Calculated properties

Cs2UO2(P2O7) [Pmmn], self-trapped electron
functional: DFT-r2SCAN
trapping energy: 0.92 eV
level depth from the CBM (E_CBM − E): 1.80 eV
lattice distortion energy: 0.88 eV
migration barrier: 0.32 eV

RhSSn [P21/c, monoclinic], self-trapped hole (STH)
functional: DFT-r2SCAN
remark: no self-trapped carrier was found
trapping energy: 0.00 eV

MgS [R3m], self-trapped electron
functional: DFT-r2SCAN
remark: no self-trapped carrier was found
trapping energy: 0.00 eV

Ca5O6Zn [C2/m, monoclinic], self-trapped hole (STH)
functional: DFT-r2SCAN
trapping energy: 0.58 eV
level position above the VBM: 1.51 eV
lattice distortion energy: 0.93 eV
migration barrier: 0.12 eV

monoclinic indium niobate, self-localized electron
functional: DFT-r2SCAN
trapping energy: 0.21 eV
level depth from the CBM (E_CBM − E): 0.78 eV
lattice distortion energy: 0.57 eV

AgIn3P2Se2 [P-4m2, tetragonal], self-trapped hole (STH)
functional: r2SCAN+rVV10
remark: no self-trapped carrier was found
trapping energy: 0.00 eV

rhodium diarsenide (RhAs2) [P21/c, monoclinic], self-localized electron
functional: DFT-r2SCAN
remark: no self-trapped carrier was found
trapping energy: 0.00 eV

cubic perovskite cesium calcium fluoride [Pm-3m, cubic], self-localized electron
functional: DFT-r2SCAN
trapping energy: 0.23 eV
level depth from the CBM (E_CBM − E): 2.21 eV
lattice distortion energy: 1.98 eV

NaCl-type magnesium selenide, self-trapped hole (STH)
functional: DFT-r2SCAN
remark: no self-trapped carrier was found
trapping energy: 0.00 eV

BiIrS [P213], self-trapped electron
functional: DFT-r2SCAN
remark: no self-trapped carrier was found
trapping energy: 0.00 eV